DFT results

1. hexagonal Nb3SnCuS6 (P6_3, no. 173): r2SCAN meta-GGA unit-cell volume 431.2 Å³, number of formula units Z 2
2. trigonal WTiZrN3 (P3m1, no. 156): PET-MAD-S 1.6 (machine-learned potential) (remark: doubtful: it relaxed to a cell whose proportions differ from the given one's by over 8%) cell volume V (Z = 1) 63.79 Å³, volume per atom 10.63 Å³
3. tetragonal CuPd3Fe2 (P4/mmm, no. 123): r2SCAN meta-GGA cell volume V (Z = 1) 81.44 Å³, volume per atom 13.57 Å³
4. monoclinic B2NAs (Cm, no. 8): GFN1-xTB (tight binding) cell volume V (Z = 6) 227.8 Å³
5. trigonal Bi5SbSe6 (P3m1, no. 156): GFN1-xTB (tight binding) volume of the conventional unit cell (Z = 1) 316.9 Å³
6. hexagonal Al12Ru4Tb3 (P6_3/mmc, no. 194): r2SCAN meta-GGA unit cell volume (38 atoms) 635.0 Å³
7. GeSnO4 (F-43m): PET-OMat-S (machine-learned potential) unit cell volume 602.3 Å³, number of formula units Z 4
8. monoclinic K4CsF5 (C2/m, no. 12): PET-MAD-S 1.6+D3(BJ) (machine-learned potential) conventional cell volume 400.7 Å³, number of formula units Z 2, volume per atom 20.03 Å³
9. beta-NaS (P63/mmc): DFT (PBEsol) volume of the conventional unit cell (8 atoms) 172.6 Å³
10. orthorhombic HgCs2Br3Cl (Pnma, no. 62): r2SCAN+rVV10 unit cell volume 1074 Å³, number of atoms in the cell 28
11. cubic RuGe (Pm-3m, no. 221): HSE06 hybrid DFT unit-cell volume 26.85 Å³, number of atoms in the cell 2
12. trigonal Ba2PbTe3O9 (P3, no. 143): r2SCAN+rVV10 conventional cell volume 273.2 Å³, number of atoms in the cell 15
13. tetragonal Co5Nb3B2 (P4/mbm, no. 127): r2SCAN meta-GGA unit cell volume 231.6 Å³, number of formula units Z 2
14. KSnGeH (P3m1): r2SCAN meta-GGA conventional cell volume (Z = 1) 101.0 Å³, volume per atom 25.24 Å³
15. rhombohedral LiScSSe (R3m, no. 160): LAK volume of the unit cell (hexagonal axes) 261.1 Å³, number of formula units Z 3, volume per atom 21.76 Å³
16. cubic RuZrSi (F-43m, no. 216): MACE-MPA-0 (machine-learned potential) volume of the unit cell (Z = 4) 221.1 Å³
17. Cs2NiI2Br4 (I4/mmm): r2SCAN+rVV10 volume of the conventional unit cell (18 atoms) 611.6 Å³
18. trigonal Ga5InN5Sb (P3m1, no. 156): HSE06 hybrid DFT volume of the conventional unit cell 176.5 Å³, number of formula units Z 1, volume per atom 14.71 Å³
19. rhombohedral NbTi2N2 (R3m, no. 160): PET-OMAD-S (machine-learned potential) unit-cell volume (hexagonal axes) 169.6 Å³, number of formula units Z 3
20. tetragonal ZrSm2PbO7 (P-4m2, no. 115): r2SCAN meta-GGA unit cell volume 615.1 Å³, number of atoms in the cell 44
21. Ga2AlP2As (P3m1): MACE-MPA-0 (machine-learned potential) volume of the unit cell (6 atoms) 130.2 Å³
22. triclinic MnCuPO5 (P-1, no. 2): MACE-MPA-0 (machine-learned potential) volume of the unit cell 189.2 Å³, number of formula units Z 2
23. D022 Al3Ta: DFT (PBE) cell volume V (8 atoms) 127.4 Å³, volume per atom 15.92 Å³
24. trigonal ZnPtIr2Hf2 (P-3m1, no. 164): r2SCAN meta-GGA unit cell volume 99.18 Å³, number of atoms in the cell 6
25. monoclinic ordered Ti0.5Zr0.5N (C2/m, no. 12): PET-OMat-S (machine-learned potential) unit-cell volume (24 atoms) 262.3 Å³, volume per atom 10.93 Å³
26. orthorhombic ordered AlAs0.25Sb0.75 (Amm2, no. 38): DFT (PBEsol) unit cell volume 440.3 Å³, number of atoms in the cell 16
27. monoclinic V3CoP4 (Pm, no. 6): PET-OMat-S (machine-learned potential) volume of the conventional unit cell 104.1 Å³, number of atoms in the cell 8, volume per atom 13.01 Å³
28. monoclinic Ag2RbFrTeSe (C2/m, no. 12): r2SCAN meta-GGA cell volume V 821.1 Å³, number of formula units Z 4, volume per atom 34.21 Å³
29. A15 Ta3Au (Pm-3n): optB88-vdW unit cell volume (8 atoms) 143.0 Å³
30. TaSbCl (P3m1): vdW-DF-cx unit cell volume 65.78 Å³, number of formula units Z 1
31. cubic Se (Pm-3m, no. 221): rev-vdW-DF2 unit cell volume 22.86 Å³, number of atoms in the cell 1
32. GaSiSbTe (R3m): HSE06+D3 unit cell volume (hexagonal axes, 12 atoms) 330.1 Å³, volume per atom 27.51 Å³